First-principles data

Compound & Symmetry & Functional & Result \\
\hline
tetragonal ScTi$_{2}$Ru$_{3}$ & P4/mmm, #123 & DFT-r2SCAN & cell volume 90.12 Å³; number of atoms in the cell 6 \\
monoclinic HgGe$_{2}$Bi$_{2}$ & C2/m, #12 & r2SCAN+rVV10 & cell volume 2333 Å³; number of formula units Z 16; volume per atom 29.16 Å³ \\
rhombohedral LaGaH$_{6}$ & R$\bar{3}$m, #166 & r2SCAN+rVV10 & cell volume (hexagonal axes) 223.5 Å³; number of atoms in the cell 24 \\
orthorhombic CdIn & Cmmm, #65 & DFT-PBE & cell volume 304.5 Å³; number of atoms in the cell 12; volume per atom 25.37 Å³ \\
monoclinic Co$_{4}$Mn$_{9}$O$_{26}$ & C2/c, #15 & r2SCAN+U+rVV10 & cell volume 1671 Å³; number of atoms in the cell 156; volume per atom 10.71 Å³ \\
hexagonal Sn$_{3}$C$_{2}$Ge & P6$_{3}$mc, #186 & PET-OMat-S (machine-learned potential) & cell volume 243.3 Å³; number of formula units Z 2 \\
Sc$_2$NaB$_2$O$_2$ & R-3m & DFT-r2SCAN & cell volume (hexagonal axes) 230.8 Å³; number of formula units Z 3; volume per atom 10.99 Å³ \\
Sr2Ti6O13 & C2/m & r2SCAN+U & cell volume 520.4 Å³; number of atoms in the cell 42 \\
trigonal LiOs$_{2}$ & P$\bar{3}$m1, #164 & DFT-r2SCAN & cell volume (Z = 1) 42.96 Å³; volume per atom 14.32 Å³ \\
CaMn2Ni3 & P6/mmm & DFT-r2SCAN & cell volume (Z = 1) 90.78 Å³; volume per atom 15.13 Å³ \\
MgCu$_{2}$ Laves phase & - & r2SCAN+D3 & cell volume 328.6 Å³; number of formula units Z 8; volume per atom 13.69 Å³ \\
monoclinic Pt$_{3}$Ag$_{2}$ & C2/m, #12 & PET-MAD-S 1.6 (machine-learned potential) & cell volume (Z = 2) 159.6 Å³ \\